DFT results

## orthorhombic O6Pb2SnTi [Amm2, orthorhombic]
DFT-PBE results
unit cell volume (20 atoms): 297.8 Å³